crystal	space group	theory	average partial charge on lanthanum by Bader partitioning [e]	average partial charge on magnesium by Bader partitioning [e]	average partial charge on bismuth by Bader partitioning [e]
LaMg₂Bi₃	Pmc2₁, #26	r2SCAN+rVV10	1.45	1.50	-1.49